Simulation summary

compound, theory, volume of the unit cell (Z = 1) [Å³]
cubic SrTaO3, DFT (PBEsol), 64.86